Simulation summary

Calculations on MoB4 (Immm, No. 71) with GGA-PBEsol yield a unit cell volume (10 atoms) of 83.79 Å³.
Calculations on YLaGeSe (R3m, No. 160) with PET-MAD-S 1.6 (machine-learned potential) yield a unit cell volume (hexagonal axes) of 331.8 Å³ and a number of formula units Z of 3.
Calculations on Ag2GeBr6 (C2/m, No. 12) with r2SCAN+rVV10 yield a unit cell volume of 492.5 Å³ and a number of atoms in the cell of 18.
With r²SCAN, we obtain for CsCl-type RuZr a unit cell volume of 34.62 Å³, a number of atoms in the cell of 2 and a volume per atom of 17.31 Å³.
Calculations on Sr2CaF6 (I4/mmm) with r²SCAN yield a unit cell volume of 274.5 Å³ and a number of formula units Z of 2.
Calculations on SnIn3O6 (R3, No. 146) with r²SCAN yield a unit cell volume (hexagonal axes) of 391.5 Å³ and a number of formula units Z of 3.
Calculations on BiSrRaAt (R3m, No. 160) with r2SCAN+rVV10 yield a unit cell volume (hexagonal axes) of 558.6 Å³, a number of atoms in the cell of 12 and a volume per atom of 46.55 Å³.
Calculations on Rh5Ta2Hf (Pbam, No. 55) with r²SCAN yield a unit cell volume (16 atoms) of 249.0 Å³.
Calculations on HfPb4O6 (R-3c, No. 167) with GGA-PBE yield a unit cell volume (hexagonal axes, Z = 6) of 1121 Å³.
With r²SCAN, we obtain for Na2PbMgO4 (P2/m) a unit cell volume of 96.40 Å³ and a number of formula units Z of 1.
Calculations on Sn2NbTaZrHf (Ama2, No. 40) with r2SCAN+SOC yield a unit cell volume (24 atoms) of 504.3 Å³.
With r²SCAN, we obtain for Ir2La5 (C2/c, No. 15) a unit cell volume of 857.9 Å³ and a number of atoms in the cell of 28.
Calculations on Ge2Bi2S2Te3 (Cm, No. 8) with r²SCAN yield a unit cell volume of 572.3 Å³ and a number of formula units Z of 2.
Calculations on ZnY2Mg (P4/mmm, No. 123) with MACE-MPA-0 (machine-learned potential) yield a unit cell volume (4 atoms) of 101.0 Å³.
With r²SCAN, we obtain for ReCaO4 (I41/a, No. 88) a unit cell volume of 314.2 Å³, a number of formula units Z of 4 and a volume per atom of 13.09 Å³.
Calculations on VFe (Pm-3m) with GGA-PBE yield a unit cell volume (Z = 1) of 23.87 Å³ and a volume per atom of 11.93 Å³.
Calculations on Ti2LaKO6 (Amm2, No. 38) with PET-MAD-S 1.6 (machine-learned potential) (remark: doubtful) yield a unit cell volume of 238.1 Å³ and a number of formula units Z of 2.
With CHGNet 0.3.0 (machine-learned potential), we obtain for Cu2LaSi2 (I4/mmm, No. 139) a unit cell volume of 172.0 Å³ and a number of atoms in the cell of 10.
Calculations on In3Mg2 (R-3m, No. 166) with r2SCAN+rVV10 yield a unit cell volume (hexagonal axes, 15 atoms) of 352.5 Å³ and a volume per atom of 23.50 Å³.
With r2SCAN+rVV10, we obtain for C9H8BrNO2 (P-1) a unit cell volume (Z = 2) of 421.7 Å³.
With GGA-PBEsol, we obtain for Mg2Zn3Se2Te3 (R3m) a unit cell volume (hexagonal axes) of 820.2 Å³, a number of formula units Z of 3 and a volume per atom of 27.34 Å³.
Calculations on MoSi2-type CuHf2 (I4/mmm, No. 139) with PET-OMAD-S (machine-learned potential) yield a unit cell volume (6 atoms) of 109.0 Å³.
With r2SCAN+rVV10, we obtain for CuNaBr4 (P-1, No. 2) a unit cell volume of 164.9 Å³ and a number of atoms in the cell of 6.
With PET-OMat-S (machine-learned potential), we obtain for HgZn3S4 (P-43m, No. 215) a unit cell volume of 173.9 Å³, a number of formula units Z of 1 and a volume per atom of 21.73 Å³.
Calculations on LaCuSi3 (Fmm2) with PET-OMAD-S (machine-learned potential) yield a unit cell volume (Z = 4) of 342.2 Å³.
With vdW-DF3-opt1, we obtain for CdCaSi (P4/nmm, No. 129) a unit cell volume of 135.5 Å³, a number of formula units Z of 2 and a volume per atom of 22.59 Å³.
With r²SCAN, we obtain for CsF2 (I4/mmm, No. 139) a unit cell volume of 127.3 Å³, a number of formula units Z of 2 and a volume per atom of 21.22 Å³.
Calculations on SnBaO2 (P4mm, No. 99) with rev-vdW-DF2 yield a unit cell volume (Z = 1) of 73.92 Å³ and a volume per atom of 18.48 Å³.
Calculations on MgS2 (Pa-3) with BLYP yield a unit cell volume of 241.7 Å³ and a number of formula units Z of 4.
Calculations on VCu2KO4 (I-42m, No. 121) with SevenNet-l3i5 (machine-learned potential) yield a unit cell volume (Z = 2) of 210.1 Å³.
With HSE, we obtain for TaYON2 (Cc, No. 9) a unit cell volume (20 atoms) of 251.8 Å³.
Calculations on YLa2Li5 (P4/mmm, No. 123) with r²SCAN yield a unit cell volume of 218.6 Å³ and a number of atoms in the cell of 8.